Computed values

r²SCAN predicts that RaSi7P10 (space group P1) has an E_form of -0.4 eV per atom.